Crystal	Symmetry	System	Method	Remark	Result
C<sub>15</sub>H<sub>14</sub>BrNO<sub>3</sub>	P-1	-	r²SCAN+rVV10	-	average volume per atom 9 Å³ per atom
orthorhombic perovskite TbFeO<sub>3</sub>	-	-	r²SCAN+U	4f levels left out	calculated E<sub>g</sub> 2.7 eV
CdIn<sub>2</sub>NpCl<sub>8</sub>	P2/m	-	r²SCAN+rVV10	-	heat of formation -1.6 eV atom⁻¹
Sc<sub>6</sub>WSb<sub>2</sub>	P-62m	-	HSE06 hybrid DFT	-	calculated E<sub>g</sub> 0.0 eV
Cs2GeF6	Fm-3m	-	r2SCAN meta-GGA	-	bulk elastic modulus 19 GPa
Sc<sub>2</sub>Rh<sub>4</sub>GaAl	P4/mmm	-	rev-vdW-DF2	-	heat of formation -1.1 eV atom⁻¹
ZrAsTe	Immm	-	r2SCAN meta-GGA	-	calculated band gap with SOC 0.00 eV
LaIrIn<sub>5</sub>	P4/mmm	-	PBEsol + SOC	-	phonon energy at which the cumulative resistivity at 77 K reaches 50% of its total 10 meV
wurtzite GaN	-	Mg–C complex (MgGa–CGa)	r2SCAN meta-GGA	-	donor level (0/+) above E<sub>v</sub> 0.41 eV
NiZnGa4	I4/mcm	-	r2SCAN meta-GGA	-	bulk elastic modulus 97 GPa
MgZn2-type YTc<sub>2</sub>	-	-	r2SCAN meta-GGA	-	NN Tc–Tc separation 2.61 Å; shortest Y–Tc distance 3.14 Å
Mg<sub>2</sub>Pd<sub>5</sub>Zn<sub>5</sub>	C2/m	-	r2SCAN meta-GGA	-	shortest Pd–Zn distance 2.57 Å; shortest Mg–Pd distance 2.64 Å
a-B<sub>48</sub>C<sub>13</sub>N<sub>39</sub> (3.109 g/cc)	-	-	r²SCAN+rVV10	a learned potential made the glass; the glass is under strong stress	phonon heat capacity C<sub>v</sub>(100 K) in the harmonic approximation 0.0875 J/(g K); phonon heat capacity C<sub>v</sub>(150 K) in the harmonic approximation 0.230 J/(g K); phonon heat capacity C<sub>v</sub>(200 K) in the harmonic approximation 0.410 J/(g K); phonon heat capacity C<sub>v</sub>(250 K) in the harmonic approximation 0.601 J/(g K); phonon heat capacity C<sub>v</sub>(300 K) in the harmonic approximation 0.783 J/(g K); phonon heat capacity C<sub>v</sub>(400 K) in the harmonic approximation 1.09 J/(g K)
Fe2SnBr8	C2/m	-	r²SCAN+U+rVV10 shifted to the HSE06 gap	-	zero-frequency electronic refractive index 2.15; ε<sub>inf</sub> 4.60; real refractive index (589 nm) 2.60; long-wavelength refractive-index anisotropy 0.275; Δn at 589 nm 0.872; photon energy at which the direct absorption coefficient reaches 1 μm⁻¹ 1.91 eV
TlSi<sub>3</sub>BO<sub>8</sub>	P-1	-	r2SCAN meta-GGA	-	E above hull 5 meV per atom; atomization energy per atom 6.17 eV atom⁻¹; ρ<sub>calc</sub> 4.26 g cm⁻³; heat of formation with spin-orbit effects included -2.689 eV atom⁻¹
UTcNi<sub>2</sub>	P4/mmm	-	r2SCAN meta-GGA	-	400–700 nm absorption cross section per volume of a sphere in water in the small-particle limit 7.0 μm²/μm³; 700–1350 nm absorption cross section per volume of a sphere in water in the small-particle limit 3.1 μm²/μm³